DFT results

Compound	Space group	Functional	Result
Ca1 Ga1 Sr1 Zn1	F-43m	SevenNet-0 (machine-learned potential)	volume of the conventional unit cell 436.9 Å³; number of atoms in the cell 16
SmScSi	I4/mmm	r2SCAN meta-GGA	cell volume (12 atoms) 285.4 Å³
CsLi2Cl3	Pbcn	r2SCAN meta-GGA	volume of the unit cell (24 atoms) 625.0 Å³
Hf1 Se1 Ti2	Cmcm	DFT (PBEsol)	cell volume (Z = 4) 270.5 Å³
Cr1 Ti2	Cmcm	r2SCAN meta-GGA	unit cell volume 180.7 Å³; number of atoms in the cell 12; volume per atom 15.06 Å³
cubic potassium aluminate	-	PET-MAD-S 1.6 (machine-learned potential)	unit cell volume (Z = 8) 508.4 Å³; volume per atom 15.89 Å³
Al1 As6 Ga1 In4	C222	DFT (PBE)	cell volume V 660.8 Å³; number of atoms in the cell 24
Cr1 Mo2 V1	P4/nmm	r2SCAN meta-GGA	volume of the unit cell (8 atoms) 114.0 Å³
As1 Bi1 Ca2 Cs2	P4mm	r2SCAN+rVV10	cell volume (6 atoms) 241.4 Å³
Fe12 Mn17	I-43m	r2SCAN meta-GGA	unit-cell volume 761.5 Å³; number of formula units Z 2; volume per atom 13.13 Å³
Ag1 La1 O1 S1	P4/nmm	HSE06 hybrid DFT	volume of the unit cell (8 atoms) 150.7 Å³; volume per atom 18.84 Å³
Bi1 Cd1	C2/m	r2SCAN+D4	unit cell volume (8 atoms) 230.2 Å³